First-principles data

We ran a calculation of effective masses (r2SCAN on HSE06's structure, without spin-orbit coupling) on PbAg2GeS4 (Ama2) and found that its hole mass in the lightest direction is 0.68 mₑ, its hole mass in the heaviest direction is 2.41 mₑ, its holes' distance to the next band at their edge is 0.00 eV, its electrons' least distance to the next band, among the states near their edge is 0.12 eV, its holes' least distance to the next band, among the states near their edge is 0.00 eV and its greatest mass of either carrier in any direction in r2SCAN is 2.41 mₑ.
We ran a calculation of effective masses (r2SCAN on HSE06's structure, without spin-orbit coupling) on double perovskite MgPb2TeO6 (R-3) and found that its hole mass in the lightest direction is 0.95 mₑ, its hole mass in the heaviest direction is 1.89 mₑ, its holes' distance to the next band at their edge is 0.54 eV, its electrons' least distance to the next band, among the states near their edge is 3.47 eV and its holes' least distance to the next band, among the states near their edge is 0.23 eV.
We ran r²SCAN on InGeO3 (P-31m) and found that its hole mass in the lightest direction is 0.32 mₑ, its hole mass in the heaviest direction is 2.11 mₑ, its density-of-states mass of the holes is 2.09 mₑ, its holes' distance to the next band at their edge is 1.08 eV, its holes' least distance to the next band, among the states near their edge is 0.88 eV and its distance from the holes' edge to the other spin's is 0.00 eV.
When KInO2 (R-3m) is calculated with a calculation of effective masses (r2SCAN on HSE06's structure, without spin-orbit coupling), the hole mass in the lightest direction is 1.61 mₑ, the hole mass in the heaviest direction is 5.84 mₑ, the holes' distance to the next band at their edge is 0.15 eV, the electrons' least distance to the next band, among the states near their edge is 3.66 eV and the holes' least distance to the next band, among the states near their edge is 0.00 eV.
When ZnMg2As2 (P3m1) is calculated with a calculation of effective masses (r2SCAN on HSE06's structure, without spin-orbit coupling), the hole mass in the lightest direction is 0.15 mₑ, the hole mass in the heaviest direction is 1.35 mₑ, the holes' distance to the next band at their edge is 0.15 eV, the electrons' least distance to the next band, among the states near their edge is 1.10 eV, the holes' least distance to the next band, among the states near their edge is 0.06 eV and the mean mass of the heavier carrier in r2SCAN is 0.38 mₑ.
We ran a calculation of effective masses (r2SCAN on HSE06's structure, without spin-orbit coupling) on NaAg3O2 (Ibam) and found that its hole mass in the lightest direction is 0.71 mₑ, its hole mass in the heaviest direction is 5.30 mₑ, its holes' distance to the next band at their edge is 0.05 eV, its electrons' least distance to the next band, among the states near their edge is 1.24 eV, its holes' least distance to the next band, among the states near their edge is 0.01 eV and its mean mass of the heavier carrier in r2SCAN is 1.15 mₑ.
When Mg2GeO4 (Imma) is calculated with a calculation of effective masses (r2SCAN on HSE06's structure, without spin-orbit coupling), the hole mass in the lightest direction is 1.97 mₑ, the hole mass in the heaviest direction is 11.55 mₑ, the holes' distance to the next band at their edge is 0.22 eV, the electrons' least distance to the next band, among the states near their edge is 1.61 eV and the holes' least distance to the next band, among the states near their edge is 0.06 eV.
When InTeCl (P3m1) is calculated with a calculation of effective masses (r2SCAN on HSE06+D3's structure, without spin-orbit coupling), the hole mass in the lightest direction is 0.62 mₑ, the hole mass in the heaviest direction is 3.07 mₑ, the holes' distance to the next band at their edge is 0.00 eV, the electrons' least distance to the next band, among the states near their edge is 2.52 eV and the holes' least distance to the next band, among the states near their edge is 0.00 eV.
We ran a calculation of effective masses (r2SCAN on HSE06's structure, without spin-orbit coupling) on ZnAlSbSe (Pmn21) and found that its hole mass in the lightest direction is 0.13 mₑ, its hole mass in the heaviest direction is 1.87 mₑ, its holes' distance to the next band at their edge is 0.48 eV, its electrons' least distance to the next band, among the states near their edge is 0.35 eV, its holes' least distance to the next band, among the states near their edge is 0.40 eV and its mean mass of the heavier carrier in r2SCAN is 0.31 mₑ.
When ScLiO2 (I4_1/amd) is calculated with a calculation of effective masses (r2SCAN on HSE06's structure, without spin-orbit coupling), the hole mass in the lightest direction is 1.20 mₑ, the hole mass in the heaviest direction is 3.70 mₑ, the holes' distance to the next band at their edge is 0.00 eV, the electrons' least distance to the next band, among the states near their edge is 0.83 eV, the holes' least distance to the next band, among the states near their edge is 0.00 eV and the distance from the electrons' edge to the other spin's is 0.00 eV.
We ran a calculation of effective masses (r2SCAN on HSE06's structure, without spin-orbit coupling) on β-TeO3 and found that its hole mass in the lightest direction is 2.58 mₑ, its hole mass in the heaviest direction is 4.51 mₑ, its holes' distance to the next band at their edge is 0.06 eV, its electrons' least distance to the next band, among the states near their edge is 5.00 eV and its holes' least distance to the next band, among the states near their edge is 0.00 eV.
When rock-salt CdS (Fm-3m) is calculated with a calculation of effective masses (r2SCAN on HSE06+D3's structure, without spin-orbit coupling), the hole mass in the lightest direction is 0.49 mₑ, the hole mass in the heaviest direction is 0.49 mₑ, the holes' distance to the next band at their edge is 0.00 eV, the electrons' least distance to the next band, among the states near their edge is 5.00 eV and the holes' least distance to the next band, among the states near their edge is 0.00 eV. As measured, CdS (wurtzite, zincblende) has a hole mass of 0.8 m_e (300 K).